Simulation summary

- RbTl3Cl4 (space group Cmmm): r2SCAN+rVV10 field gradient Vzz (Rb) 0.30 ×10²¹ V/m², field gradient's asymmetry (Rb) 0.74, quadrupole coupling size (Rb) 0.958 MHz, highest NQR line (Rb) 0.521 MHz
- Ni2CoSbO6 (space group P1): r2SCAN+U bulk modulus 195 GPa